crystal & symmetry & system & method & remark & result \\
\hline
Rb2LaNdS4 & P2/m & - & r²SCAN+rVV10 shifted to the HSE06 gap & - & n(589 nm, E ⊥ ab) 2.16; refractive index n$_{a}$ at 589 nm 2.29; refractive index n along [010] at λ = 589 nm 2.29 \\
TaSi4N7 & P63mc & - & DFT (r2SCAN) & - & bulk modulus B$_{0}$ 244 GPa \\
cubic Laves phase CuBe$_{2}$ & - & electrons in the conduction band & r²SCAN+SOC & The undoped crystal's own electrons and holes change the coefficient by 10 μV/K or more up to 10²¹ per cm³ at 300 K, up to 10²¹ at 600 K and up to 10²¹ at 900 K, and the second set's often at heavier doping and lower temperature too. Those values hang on the overlap, and on giving electrons and holes the same relaxation time. r2SCAN can close a real gap & maximum S²σ/τ at 300 K 0.045 ×10¹⁰ W/(m K² s); maximum S²σ/τ at 600 K 0.18 ×10¹⁰ W/(m K² s); maximum S²σ/τ at 900 K 0.29 ×10¹⁰ W/(m K² s) \\
KAgUS₃ & P2₁/m, No. 11 & - & r²SCAN+rVV10 & - & saturation magnetic polarisation J$_{s}$ 0.15 T \\
monoclinic vanadium(III) metaphosphate & #9 & - & hybrid DFT (HSE06) & - & largest sphere-integrated V moment magnitude 1.56 Bohr magnetons \\
CsKZn2Sb2 & P-3m1 & - & PBEsol+D3 & - & hole effective mass m$_{h}$* harmonically averaged over directions 0.097 m_e \\
trigonal Ag$_{2}$Sc$_{2}$HfS$_{6}$ & #162 & p-type transport & HSE06+SOC & - & S (300 K, doping 1e+18 cm⁻³) 515 μV/K; S (300 K, doping 1e+19 cm⁻³) 338 μV/K; S (300 K, doping 1e+20 cm⁻³) 218 μV/K; S (300 K, doping 1e+21 cm⁻³) 66 μV/K \\
tetragonal Ba$_{2}$SrAg$_{3}$Bi$_{4}$ & #115 & - & r²SCAN+rVV10 & - & principal EFG component V$_{zz}$ at the Ba site 3.51 ×10²¹ V/m²; η of the EFG at Ba 0.51; Ba quadrupolar coupling constant C$_{Q}$ (absolute value) 20.0 MHz; max. NQR freq. (Ba) 10.4 MHz; principal EFG component V$_{zz}$ at the Sr site -1.92 ×10²¹ V/m²; η of the EFG at Sr 0.00 \\
monoclinic gallium sesquioxide & - & missing gallium atom next to indium substituting for gallium & DFT (r2SCAN) & In_Ga–v_Ga(+1) can rearrange into a lower defect; In_Ga–v_Ga can rearrange into a lower defect; the host may rearrange around In_Ga–v_Ga(+1) & E(+1/0) - E$_{VBM}$ -0.06 eV \\
Li$_{3}$TaO$_{4}$(010) [C2/c] with a Sr(10$\bar{1}$1) [P6$_{3}$/mmc] overlayer & - & - & r²SCAN+rVV10 & this method failed a lab check: work of separation & work of separation per unit area 0.453 J/m² \\
monoclinic K$_{2}$Hg$_{2}$Te$_{2}$Se & #12 & - & r²SCAN+rVV10 & - & ΔE(VB1–VB2) 0.00 eV \\
Mo0.641Sn0.359S2 & R3m & random alloy & r²SCAN+rVV10 & - & mixing enthalpy 161.1 meV atom⁻¹; interaction parameter Ω 2.101 eV per shared site; mass density 4.68 g/cm³; volume in excess of the Vegard's law prediction 1.6 % \\
trigonal BaZn$_{2}$Bi$_{2}$ & #164 & - & hybrid DFT (HSE06) & doubtful: it includes the strain energy of another functional's geometry & formation energy from the elements -0.47 eV per atom \\
tetragonal SrLa$_{2}$S$_{2}$F$_{4}$ & #139 & - & DFT (r2SCAN) & - & specific heat at constant volume at 298 K 0.406 J/(g K) \\
monoclinic Ce$_{2}$SmY$_{3}$N$_{6}$ & #12 & - & DFT (r2SCAN) & - & mean atomic volume 15.4 Å3/atom \\
rhombohedral CaZn$_{2}$Ga & #166 & - & hybrid DFT (HSE06) & - & lowest zone-centre optic mode frequency (negative when imaginary) 13.20 cm^-1 \\
orthorhombic ordered GaBr$_{0.5}$Cl$_{0.5}$ & #38 & - & PET-MAD-S 1.6+D3(BJ) (machine-learned potential) & doubtful: it relaxed to a cell whose proportions differ from the given one's by over 8% & mean atomic volume 27.2 Å3/atom \\
hexagonal Rh$_{3}$BSb & #176 & - & DFT (r2SCAN) & - & bulk modulus B$_{0}$ 148 GPa \\
monoclinic Ca$_{2}$TiSn$_{2}$O$_{8}$ & #12 & temp. 600 K & DFT (r2SCAN) & - & median free path ℓ of the phonons that carry heat 23 nm; median heat-carrier speed 3.3 km s⁻¹; τ$_{median}$ of heat-conducting phonons 6.4 ps \\
sapphire (aluminum(III) oxide) & - & zinc substituting for aluminum next to carbon substituting for aluminum & PBE0 & - & binding energy ((C$_{Al}$-Zn$_{Al}$)$^{+3}$ from C$_{Al}^{+2}$ + Zn$_{Al}^{+1}$, isolated defects minus complex) 0.51 eV; binding energy ((C$_{Al}$-Zn$_{Al}$)$^{+2}$ from C$_{Al}^{+2}$ + Zn$_{Al}^{0}$, isolated defects minus complex) 0.85 eV; binding energy ((C$_{Al}$-Zn$_{Al}$)$^{+1}$ from C$_{Al}^{+1}$ + Zn$_{Al}^{0}$, isolated defects minus complex) 0.90 eV; binding energy ((C$_{Al}$-Zn$_{Al}$)$^{0}$ from C$_{Al}^{+1}$ + Zn$_{Al}^{-1}$, isolated defects minus complex) 0.81 eV; binding energy ((C$_{Al}$-Zn$_{Al}$)$^{-1}$ from C$_{Al}^{0}$ + Zn$_{Al}^{-1}$, isolated defects minus complex) 0.37 eV; binding energy ((C$_{Al}$-Zn$_{Al}$)$^{-2}$ from C$_{Al}^{-1}$ + Zn$_{Al}^{-1}$, isolated defects minus complex) -0.03 eV \\
triclinic C$_{28}$H$_{16}$N$_{4}$O$_{2}$S$_{2}$ & #2 & - & r²SCAN+rVV10 & - & density of states effective mass for electrons 2.3 m_e; effective conduction band density of states (300 K) 8.7e+19 per cm³; energy offset of the second conduction band from the first 2.42 eV; valence-band hole effective mass 3.7 m_e; hole DOS effective mass 8.7 m_e; effective density of states in the valence band at 300 K 6.4e+20 per cm³ \\
trigonal CaInAlGe$_{2}$ & #156 & - & DFT-PBEsol & - & second-order elastic constant C$_{33}$ 80.42 GPa; second-order elastic constant C$_{44}$ 29.28 GPa; directionally averaged bare plasma frequency 2.310 eV; Drude plasma energy ħω_p along the c axis 1.833 eV; product of resistivity and electron mean free path, averaged over directions 58.56 10⁻¹⁶ Ω m²; ab-plane ρ × λ 50.46 10⁻¹⁶ Ω m² \\
orthorhombic HoPtSi & #62 & - & DFT (r2SCAN) & - & superconducting gap parameter Δ without local 4f moments 0.15 meV; relative width of the SC gap distribution (4f moments ignored) 54 %; λ$_{L}$ (no 4f moments) 57 nm; superconducting coherence length without 4f magnetic moments 540 nm; γ (with electron-phonon mass enhancement) 4.2 mJ/(K² mol of formula units); electronic density of states N(E$_{F}$) for both spin directions 0.39 per eV per atom \\
Nb6MnRh & Pm-3 & (110) surface, ending in 2 Nb over MnRh & DFT (r2SCAN) & - & work function φ 3.74 eV \\
C14H9CuN6S & P-1 & - & r²SCAN+rVV10 & - & average net Bader charge per Cu atom 0.70 e; average net Bader charge per C atom 0.43 e; average net Bader charge per N atom -1.30 e; average net Bader charge per H atom 0.10 e; average net Bader charge per S atom 0.14 e \\
monoclinic Na$_{2}$Cd(SO$_{4}$)$_{2}$·4H$_{2}$O & #14 & - & DFT (r2SCAN) & - & ion-clamped dielectric constant 2.31; ionic dielectric constant 4.15; refraction index 1.52; birefringence δ 0.009; reflectance R (hν < E$_{g}$) 0.043; electronic part of the polarisability (α$_{el}$) 18.7 Å³ per formula unit \\
tetragonal Ti$_{5}$AlSb$_{2}$ & #140 & - & DFT (r2SCAN) & - & mean atomic volume 17.8 Å3/atom \\
orthorhombic TlHBr & #71 & - & DFT-PBEsol & - & total (electronic + ionic) dielectric constant 12.1 \\
K2PtH6 & Fm-3m & - & r²SCAN shifted to the HSE06 gap & - & direct absorption onset at α = 10 μm⁻¹ 5.31 eV; direct absorption coefficient at 589 nm 0.00 per μm; ideal solar cell efficiency η (thickness L = 0.5 μm, direct absorption) 0.0 % \\
orthorhombic cadmium selenite & #62 & - & r²SCAN+SOC & - & spin-splitting energy ΔE (VB) 0.00 meV; spin-splitting coefficient α$_{VB}$ 0.00 eV Å; CB spin splitting 0.00 meV; spin-splitting strength α in the conduction band 0.00 eV Å \\
tetragonal BaRhCuSb$_{2}$ & #129 & - & DFT (r2SCAN) & - & small-sphere absorption in water over the 400–700 nm range 22 μm²/μm³; small-sphere absorption in water over the 700–1350 nm range 6.9 μm²/μm³ \\
tetragonal Sr$_{4}$Ti$_{3}$IrO$_{12}$ & #83 & - & r²SCAN+U and HSE06 & - & ion-clamped dielectric constant 5.81; ionic dielectric constant 73.8; refraction index 2.41; birefringence δ 0.120; reflectance R (hν < E$_{g}$) 0.171; electronic part of the polarisability (α$_{el}$) 35.3 Å³ per formula unit \\